Computed values

[MACE-MPA-0+D3(BJ) (machine-learned potential)] Nb2SrBa3O9 (No. 164): unit cell volume = 239.7 Å³, number of atoms in the cell = 15
[SCAN] IrSe2 (Pnma): unit cell volume = 467.5 Å³, number of atoms in the cell = 24, volume per atom = 19.48 Å³
[DFT (r2SCAN)] AlGaIn2P4 (No. 8): unit cell volume = 364.9 Å³, number of formula units Z = 2
[DFT (r2SCAN)] CdMg3O4 (No. 65): unit cell volume = 165.6 Å³, number of formula units Z = 2, volume per atom = 10.35 Å³
[DFT (r2SCAN)] RuAl7Y24O48 (No. 8): unit cell volume (160 atoms) = 2101 Å³
[EAM (force field)] Pt2NiFe (No. 123): unit cell volume (Z = 1) = 50.90 Å³
[CHGNet 0.3.0 (machine-learned potential)] ordered PbZr0.5Ti0.5O3 (No. 160): unit cell volume (hexagonal axes, 30 atoms) = 422.6 Å³
[r2SCAN+D3(BJ)] C6F4I2 (No. 14): unit cell volume (Z = 2) = 422.8 Å³, volume per atom = 17.62 Å³
[DFT (r2SCAN)] In2BSb3 (No. 119): unit cell volume = 347.5 Å³, number of atoms in the cell = 12
[r2SCAN+D3(BJ)] VZrS2Se2 (No. 10): unit cell volume = 128.7 Å³, number of formula units Z = 1, volume per atom = 21.44 Å³
[EAM (force field)] CuNi2Co2 (No. 164): unit cell volume = 55.90 Å³, number of formula units Z = 1
[DFT (r2SCAN)] AlBi3Ag3S8 (No. 166): unit cell volume (hexagonal axes, 45 atoms) = 1002 Å³, volume per atom = 22.27 Å³